formula, symmetry, system, functional, remark, result
Sr6Ag5Sn, "Cmmm, No. 65", -, r²SCAN, -, average atomic basin volume of strontium from Bader analysis 21.4 Å^3; average atomic basin volume of silver from Bader analysis 37.8 Å^3; average atomic basin volume of tin from Bader analysis 46.4 Å^3
Cu3VSe4, P-43m, Mo on V's site, r2SCAN with HSE06 band edges, further charges may be stable, "zero-phonon energy for hole capture at a centre of charge 0 1.04 eV; dFC (hole capture, initial charge state 0) 0.05 eV; Eem (radiative h⁺ capture, initial charge 0) 0.99 eV; emission linewidth at 300 K for hole capture by the 0 charge state 0.12 eV"
AgBi5S8, F-43m, -, r2SCAN+rVV10, -, CBM effective mass 0.47 m_0
Hf4MnPd3, "P4/mmm, No. 123", -, r²SCAN, -, modulus of rigidity 44.1 GPa; E-modulus 122 GPa; Poisson's ratio 0.38; D_calc 13 g/cc; K 165 GPa; AU 0.11